[r2SCAN meta-GGA] orthorhombic FePt (space group Pmma): zz component of the Fe electric-field-gradient tensor in its principal axis system = -3.74 ×10²¹ V/m², (Vxx − Vyy)/Vzz at the Fe site = 0.39
[r2SCAN meta-GGA] orthorhombic Y₂IrSb (space group Amm2): zz component of the Sb electric-field-gradient tensor in its principal axis system = -11.0 ×10²¹ V/m², (Vxx − Vyy)/Vzz at the Sb site = 0.13, unsigned quadrupole coupling constant (QCC) of Sb = 144 MHz, highest nuclear quadrupole resonance frequency of antimony = 43.2 MHz